Simulation summary

RhBiTe in #198 / DFT (r2SCAN) / mean Bader basin volume (Bi) 24.9 Å³ / mean Bader basin volume (Rh) 19.2 Å³ / mean Bader basin volume (Te) 26.7 Å³
Pu2MnBa3O9 in #150 / r²SCAN+U / mean Bader basin volume (Ba) 23.4 Å³ / mean Bader basin volume (Mn) 8.9 Å³ / mean Bader basin volume (Pu) 14.3 Å³ / mean Bader basin volume (O) 13.9 Å³
Cu4RhHf in #216 / DFT (r2SCAN) / mean Bader basin volume (Hf) 12.9 Å³ / mean Bader basin volume (Rh) 18.2 Å³ / mean Bader basin volume (Cu) 11.8 Å³
CsRbAgCl4 in Cmcm / r²SCAN+rVV10 / mean Bader basin volume (Cs) 36.5 Å³ / mean Bader basin volume (Rb) 29.0 Å³ / mean Bader basin volume (Ag) 15.6 Å³ / mean Bader basin volume (Cl) 31.2 Å³